ZrTiCN (space group R3m, No. 160)
functional: DFT (r2SCAN)
plasma frequency: 6.04 eV
rms Fermi velocity: 7.24 ×10⁵ m/s
resistivity times mean free path: 10.1 ×10⁻¹⁶ Ω m²
lowest plasma frequency: 5.99 eV
highest plasma frequency: 6.16 eV
resistivity times mean free path along best axis: 9.60 ×10⁻¹⁶ Ω m²

PdPtCu<sub>2</sub> (space group Fm-3m, No. 225)
functional: DFT (r2SCAN)
plasma frequency: 5.78 eV
rms Fermi velocity: 4.01 ×10⁵ m/s
resistivity times mean free path: 8.44 ×10⁻¹⁶ Ω m²

La<sub>3</sub>RhAu<sub>2</sub> (space group C2/m, No. 12)
functional: DFT (r2SCAN)
plasma frequency: 3.33 eV
rms Fermi velocity: 4.77 ×10⁵ m/s
resistivity times mean free path: 22.3 ×10⁻¹⁶ Ω m²
lowest plasma frequency: 3.25 eV
highest plasma frequency: 3.46 eV
resistivity times mean free path along best axis: 20.0 ×10⁻¹⁶ Ω m²

Ni<sub>15</sub>CuAl<sub>4</sub> (space group P4/mmm, No. 123)
functional: DFT (r2SCAN)
plasma frequency: 3.67 eV
rms Fermi velocity: 3.07 ×10⁵ m/s
resistivity times mean free path: 13.2 ×10⁻¹⁶ Ω m²
lowest plasma frequency: 3.06 eV
highest plasma frequency: 3.94 eV
resistivity times mean free path along best axis: 11.3 ×10⁻¹⁶ Ω m²

CaAg<sub>5</sub>Ga<sub>2</sub> (space group Immm, No. 71)
functional: DFT (r2SCAN)
plasma frequency: 5.53 eV
rms Fermi velocity: 7.79 ×10⁵ m/s
resistivity times mean free path: 13.7 ×10⁻¹⁶ Ω m²
lowest plasma frequency: 5.26 eV
highest plasma frequency: 5.94 eV
resistivity times mean free path along best axis: 12.2 ×10⁻¹⁶ Ω m²

Hf<sub>2</sub>ZrAg (space group P4/mmm, No. 123)
functional: DFT (r2SCAN)
plasma frequency: 3.25 eV
rms Fermi velocity: 3.44 ×10⁵ m/s
resistivity times mean free path: 17.7 ×10⁻¹⁶ Ω m²
lowest plasma frequency: 2.81 eV
highest plasma frequency: 3.44 eV
resistivity times mean free path along best axis: 15.4 ×10⁻¹⁶ Ω m²

CaLaPdSn<sub>2</sub> (space group C2/m, No. 12)
functional: DFT (r2SCAN)
plasma frequency: 2.66 eV
rms Fermi velocity: 4.08 ×10⁵ m/s
resistivity times mean free path: 30.3 ×10⁻¹⁶ Ω m²
lowest plasma frequency: 2.26 eV
highest plasma frequency: 3.18 eV
resistivity times mean free path along best axis: 22.9 ×10⁻¹⁶ Ω m²

Ca<sub>2</sub>Ni<sub>2</sub>Ge (space group C2/c, No. 15)
functional: DFT (r2SCAN)
plasma frequency: 3.11 eV
rms Fermi velocity: 3.48 ×10⁵ m/s
resistivity times mean free path: 19.4 ×10⁻¹⁶ Ω m²
lowest plasma frequency: 1.88 eV
highest plasma frequency: 4.66 eV
resistivity times mean free path along best axis: 9.48 ×10⁻¹⁶ Ω m²

Sr<sub>12</sub>Au<sub>5</sub>N<sub>2</sub> (space group C2/m, No. 12)
functional: DFT (r2SCAN)
plasma frequency: 1.79 eV
rms Fermi velocity: 3.28 ×10⁵ m/s
resistivity times mean free path: 53.3 ×10⁻¹⁶ Ω m²
lowest plasma frequency: 1.45 eV
highest plasma frequency: 2.24 eV
resistivity times mean free path along best axis: 34.7 ×10⁻¹⁶ Ω m²

ScZr<sub>4</sub>Ru<sub>5</sub> (space group P4/mmm, No. 123)
functional: DFT (r2SCAN)
plasma frequency: 4.54 eV
rms Fermi velocity: 7.08 ×10⁵ m/s
resistivity times mean free path: 18.0 ×10⁻¹⁶ Ω m²
lowest plasma frequency: 4.01 eV
highest plasma frequency: 4.78 eV
resistivity times mean free path along best axis: 16.0 ×10⁻¹⁶ Ω m²

Pt<sub>3</sub>Cu<sub>3</sub>In<sub>2</sub> (space group Pmmm, No. 47)
functional: DFT (r2SCAN)
plasma frequency: 5.20 eV
rms Fermi velocity: 7.91 ×10⁵ m/s
resistivity times mean free path: 15.5 ×10⁻¹⁶ Ω m²
lowest plasma frequency: 4.23 eV
highest plasma frequency: 5.70 eV
resistivity times mean free path along best axis: 14.0 ×10⁻¹⁶ Ω m²

Ag<sub>3</sub>In<sub>8</sub>Ga (space group Pm-3m, No. 221)
functional: DFT (r2SCAN)
plasma frequency: 6.33 eV
rms Fermi velocity: 10.7 ×10⁵ m/s
resistivity times mean free path: 13.8 ×10⁻¹⁶ Ω m²